With r2SCAN meta-GGA, we obtain for the gallium molybdenum oxide Ga2MoO6 in P42/mnm, tetragonal a formation energy from the elements of -2.0 eV per atom.